PBEsol+DMFT run on MgFeRhPt [F-43m] finished: largest long-lived d-shell local moment in the paramagnetic state = 2.955 μB, largest instantaneous d-electron local moment = 3.074 μB
PBEsol+DMFT run on 1T-PdSe2, sheared by +0.75% between the [0001] and [1-100] axes finished: largest long-lived d-shell local moment in the paramagnetic state = 0.035 μB, largest instantaneous d-electron local moment = 0.960 μB, quasiparticle mass enhancement 1/Z = 1.036
PBEsol+DMFT run on trigonal MoPt2Au2 [P-3m1] finished: largest long-lived d-shell local moment in the paramagnetic state = 0.140 μB, largest instantaneous d-electron local moment = 1.779 μB, quasiparticle mass enhancement 1/Z = 1.062
PBEsol+DMFT run on orthorhombic Ti3Sn [Cmcm], (010) surface, film thickness 5.2 Å finished: largest long-lived d-shell local moment in the paramagnetic state = 0.736 μB, largest instantaneous d-electron local moment = 1.808 μB, quasiparticle mass enhancement 1/Z = 1.522
PBEsol+DMFT run on pseudo-hollandite TlCr5S8 (remark: not the ground state) finished: largest long-lived d-shell local moment in the paramagnetic state = 3.065 μB, largest instantaneous d-electron local moment = 3.287 μB
PBEsol+DMFT run on tetragonal Sn2MnTe2F2 [P-4m2] finished: largest long-lived d-shell local moment in the paramagnetic state = 4.728 μB, largest instantaneous d-electron local moment = 4.759 μB
PBEsol+DMFT run on monoclinic PdMoO4 [P2/c] finished: largest long-lived d-shell local moment in the paramagnetic state = 1.387 μB, largest instantaneous d-electron local moment = 1.588 μB
PBEsol+DMFT run on rhombohedral Hf4Cr3C2N5 [R3m] finished: largest long-lived d-shell local moment in the paramagnetic state = 2.652 μB, largest instantaneous d-electron local moment = 3.029 μB
PBEsol+DMFT run on Mn3P [Cmcm] (remark: not the ground state) finished: largest long-lived d-shell local moment in the paramagnetic state = 3.134 μB, largest instantaneous d-electron local moment = 3.393 μB
PBEsol+DMFT run on orthorhombic PdO2F [C2221] finished: largest long-lived d-shell local moment in the paramagnetic state = 0.718 μB, largest instantaneous d-electron local moment = 1.274 μB
PBEsol+DMFT run on cubic V3InN [Pm-3m] finished: largest long-lived d-shell local moment in the paramagnetic state = 0.584 μB, largest instantaneous d-electron local moment = 1.966 μB, quasiparticle mass enhancement 1/Z = 1.633
PBEsol+DMFT run on rhombohedral NbMo2Ni [R-3m] finished: largest long-lived d-shell local moment in the paramagnetic state = 0.116 μB, largest instantaneous d-electron local moment = 1.778 μB, quasiparticle mass enhancement 1/Z = 1.208
PBEsol+DMFT run on orthorhombic Ti2W3C5 [Amm2] finished: largest long-lived d-shell local moment in the paramagnetic state = 0.144 μB, largest instantaneous d-electron local moment = 1.528 μB, quasiparticle mass enhancement 1/Z = 1.058
PBEsol+DMFT run on trigonal MnTa2S4Se2 [P3m1], Ta-site vanadium (site 1 of 2), 1 of 8 replaced (remark: not the ground state) finished: largest long-lived d-shell local moment in the paramagnetic state = 2.674 μB, largest instantaneous d-electron local moment = 3.045 μB
PBEsol+DMFT run on tetragonal LaV2Si2C [P4/mmm] finished: largest long-lived d-shell local moment in the paramagnetic state = 0.356 μB, largest instantaneous d-electron local moment = 1.825 μB, quasiparticle mass enhancement 1/Z = 1.363
PBEsol+DMFT run on hexagonal ordered Zr0.5Ti0.5B2 [P6/mmm] finished: largest long-lived d-shell local moment in the paramagnetic state = 0.000 μB, largest instantaneous d-electron local moment = 1.545 μB, quasiparticle mass enhancement 1/Z = 1.051
PBEsol+DMFT run on cubic Ba2CaFeO6 [Fm-3m] finished: largest long-lived d-shell local moment in the paramagnetic state = 2.633 μB, largest instantaneous d-electron local moment = 2.943 μB
PBEsol+DMFT run on CsCl-type CoFe finished: largest long-lived d-shell local moment in the paramagnetic state = 2.318 μB, largest instantaneous d-electron local moment = 2.619 μB
PBEsol+DMFT run on rhombohedral CrAs2Se6 [R3], +2.4% (0001) biaxial strain, out-of-plane dimension fixed finished: largest long-lived d-shell local moment in the paramagnetic state = 2.754 μB, largest instantaneous d-electron local moment = 3.101 μB
PBEsol+DMFT run on tetragonal RhCo2Pt [P4/mmm] finished: largest long-lived d-shell local moment in the paramagnetic state = 1.160 μB, largest instantaneous d-electron local moment = 1.787 μB
PBEsol+DMFT run on C15 ScCo2 finished: largest long-lived d-shell local moment in the paramagnetic state = 0.269 μB, largest instantaneous d-electron local moment = 1.461 μB, quasiparticle mass enhancement 1/Z = 1.483
PBEsol+DMFT run on monoclinic FeCo2Rh [C2/m] finished: largest long-lived d-shell local moment in the paramagnetic state = 1.886 μB, largest instantaneous d-electron local moment = 2.445 μB, quasiparticle mass enhancement 1/Z = 2.723
PBEsol+DMFT run on Ag2CrO2 [P-3m1], (10-10) surface, 7.6 Å film finished: largest long-lived d-shell local moment in the paramagnetic state = 2.899 μB, largest instantaneous d-electron local moment = 3.049 μB
PBEsol+DMFT run on orthorhombic LaZr2NiN4 [Cmcm], Ni-site Zn (ZnNi), 1 of 4 replaced finished: largest long-lived d-shell local moment in the paramagnetic state = 0.678 μB, largest instantaneous d-electron local moment = 1.138 μB